Calculated properties

Within HSE06+D3(BJ), C2HCl5 (space group Pnma) is found to have a theoretical E$_g$ of 6.06 eV.
tetragonal RuIn$_3$(001) with a cubic ErSb(100) overlayer was studied in r2SCAN+rVV10 (remark: this method failed a lab check: work of separation), where its work of separation equals 0.987 J/m².